| formula | symmetry | system | method | result |
|---|---|---|---|---|
| Y₇ScO₁₂ | C2/c | scandium 2p3/2 core state | HSE06 hybrid DFT | binding energy from the valence band top 398.00 eV |
| PbZrO3 | Pbam | O 1s core level, reference: IrO2, in space group 136 | r2SCAN meta-GGA | binding energy from the valence band top 527.89 eV; binding energy shift -2.11 eV; initial state part of the shift -3.16 eV; screening part of the shift 1.05 eV |
| Ba₂InRuO₆ | P3̄m1 | barium 3d core state, reference: barium, in space group 229 | r2SCAN meta-GGA | binding energy from the valence band top 778.73 eV; binding energy shift -1.77 eV; initial state part of the shift -3.47 eV; screening part of the shift 1.71 eV |
| BaV₆O₁₁ | Cmcm | vanadium 2p3/2 core state | r2SCAN+U | binding energy from the valence band top 514.76 eV |
| ZrVO4 | P2/c | O 1s core level | HSE06 hybrid DFT | binding energy from the valence band top 527.48 eV |
| Ba3V4O13 | C2/c | V 2p3/2 core level | HSE06 hybrid DFT | binding energy from the valence band top 513.96 eV |
| SrGe₄O₉ | P321 | strontium 3d5/2 core state | HSE06 hybrid DFT | binding energy from the valence band top 129.98 eV |
| CuSc₅Se₈ | F4̄3m | selenium 3d5/2 core state | HSE06 hybrid DFT | binding energy from the valence band top 52.36 eV |
| AgHg₂AlSe₄ | I4̄2m | mercury 4f7/2 core state | HSE06 hybrid DFT | binding energy from the valence band top 98.12 eV |
| ordered Mg₀.₂₅Cd₀.₇₅Te | P4̄3m | magnesium 2p core state, reference: magnesium, in space group 194 | r2SCAN meta-GGA | binding energy from the valence band top 49.77 eV; binding energy shift 0.27 eV; initial state part of the shift -0.65 eV; screening part of the shift 0.93 eV |
| indium(II) sulfide (InS) | I4/mmm | sulfur 2p core state, reference: 2H-TaS2, in space group 194 | r2SCAN meta-GGA | binding energy from the valence band top 161.11 eV; binding energy shift 0.30 eV; initial state part of the shift 0.19 eV; screening part of the shift 0.11 eV |